crystal & symmetry & method & result \\
\hline
Cd2HgZn2Se5 & R3m & PET-OMAD-S+D3(BJ) (machine-learned potential) & volume 25.1 Å³/atom \\
C$_{10}$H$_{6}$Cd$_{2}$Cl$_{4}$CuN$_{4}$O$_{4}$ & C2/c, #15 & r²SCAN+rVV10 & electrons per atom (filled shells, O 2p) 4.7; band centre from the valence band top (filled shells, O 2p) -3.99 eV; electrons per atom (filled shells, N 2p) 3.2; band centre from the valence band top (filled shells, N 2p) -5.30 eV; electrons per atom (filled shells, H 1s) 0.6; band centre from the valence band top (filled shells, H 1s) -6.59 eV \\
RbNaAgAs & P2$_{1}$/m, #11 & r²SCAN+rVV10 shifted to the HSE06 gap & calculated onset above band gap 0.38 eV; onset of direct absorption at 10 per μm 1.81 eV; direct absorption at 589 nm 11 per μm; efficiency of an ideal solar cell 0.5 μm thick by direct absorption 20.6 % \\
Ta$_{2}$FePdSn$_{2}$ & I-42d, #122 & r²SCAN shifted to the HSE06 gap & calculated onset above band gap 0.75 eV; onset of direct absorption at 10 per μm 1.91 eV; direct absorption at 589 nm 43 per μm; efficiency of an ideal solar cell 0.5 μm thick by direct absorption 14.3 % \\
Sr$_{2}$Zn & I4/mmm, #139 & PBEsol & phonon-limited resistivity at 300 K 20.5 μΩ cm \\
RbCaSbI6 & P312 & HSE06 & lowest optical phonon at the zone centre (negative if imaginary) 17.87 cm⁻¹ \\
Nb$_{2}$Fe$_{3}$Zn & P6$_{3}$/mmc, #194 & r2SCAN & interband ε2 (0.5 eV) 115; interband ε2 (0.75 eV) 66; interband ε2 (1 eV) 48; interband ε2 (1.25 eV) 44; interband ε2 (1.5 eV) 37; interband ε2 (2 eV) 27 \\
Ba$_{2}$CuAu$_{6}$In & C2/m, #12 & r2SCAN & states at Fermi level with spin-orbit coupling 0.40 per eV per atom \\